## SrPd4P2 (P4_2/mnm, No. 136)
r²SCAN results
cell volume V: 234.6 Å³
number of formula units Z: 2

## Th3PoO8 (Pm-3m, No. 221)
HSE results
cell volume V (12 atoms): 170.3 Å³

## BaSe2S (P-421m)
mBEEF results
cell volume V (Z = 2): 236.4 Å³

## CuPt2NiAl4 (Cmmm)
r²SCAN results
cell volume V: 214.0 Å³
number of atoms in the cell: 16

## YCoO3 (Pnma)
r²SCAN results
cell volume V: 204.4 Å³
number of atoms in the cell: 20

## α-U
r²SCAN results
cell volume V: 78.36 Å³
number of atoms in the cell: 4

## SrAg2Te2 (I4/mmm, No. 139)
r²SCAN results
cell volume V (Z = 2): 278.9 Å³
volume per atom: 27.89 Å³

## Y4Po3Te (Pm-3m, No. 221)
PET-MAD-S 1.6 (machine-learned potential) results
cell volume V (8 atoms): 248.4 Å³
volume per atom: 31.04 Å³